P63/mmc Cr2AlC(0001) on Cmcm YGe(010), fit 3 by r2SCAN+rVV10 → work of separation 3.65 J/m2, shortest interatomic distance across the interface 2.37 Å, contact potential difference Φ(Cr2AlC) − Φ(YGe) 0.323 eV
RbCu2IBr2 (space group P21/m) by r2SCAN+rVV10 → formation energy per atom -0.85 eV/atom
Ti2Pd3 (space group C2/m) by DFT (PBEsol) (remark: without LO-TO splitting) → ω_max(Γ) 255 cm⁻¹
Cd1 Mg1 Se2 (space group I-42d) by r2SCAN+rVV10 and r2SCAN → largest longitudinal component of the piezoelectric stress tensor in any direction 0.27 C/m2, largest longitudinal piezoelectric modulus d 5.7 pC/N, largest shear piezoelectric modulus d 10.2 pC/N, hydrostatic d coefficient magnitude 0.0 pC/N, longitudinal g_max 78.7 mV m/N, max. thickness-mode k² 1.2 %
Al1 Mg1 Ni1 Rh1 (space group F-43m) by r2SCAN meta-GGA → Im ε_inter at ħω = 3 eV 8.5, Im ε_inter at ħω = 5 eV 7.9
PtNiGe2 (space group Pm), +1.2% biaxial strain in the (100) plane by r2SCAN meta-GGA → unit-cell parameter a 5.933 Å, lattice parameter b 3.624 Å, c lattice constant 11.22 Å, crystal density 10.98 g/cc, mean nearest-neighbor separation 2.411 Å, shortest center-to-vertex distance in the Ge coordination polyhedron 2.368 Å
Ba5Cd2Sb5F (space group Cmcm) by r2SCAN+rVV10 → plasma energy ħω_p 0.48 eV, RMS Fermi velocity 2.33 ×10⁵ m/s, bulk resistivity × electron mean free path 544 ×10⁻¹⁶ Ω m², smallest intraband plasma frequency 0.03 eV, largest principal plasma frequency 0.65 eV, ρλ product along the best axis 322 ×10⁻¹⁶ Ω m²
B1 Cl3 Rb1 (space group Pnnm) by r2SCAN+rVV10 → effective hole mass parallel to a 1.8 m₀, m*h,∥c 8.7 m₀
C26H32N2 (space group P-1) by r2SCAN+rVV10 → E_hull 129 meV per atom, cohesive energy per atom 4.81 eV/atom, crystal density 1.26 g/cc
O5 Sc2 Sr3 Te1 (space group P4/mmm) by HSE06 hybrid DFT → formation energy per atom -3.10 eV/atom
F2 Mo1 O2 (space group Cmcm) by r2SCAN+rVV10 → average on-site force constant of Mo 881 N/m, average on-site force constant of O 311 N/m, average on-site force constant of F 179 N/m
C1 Nb1 V1 (space group Cmmm) by DFT (PBEsol) → lowest zone-center optical phonon frequency (negative if imaginary) -86.28 cm⁻¹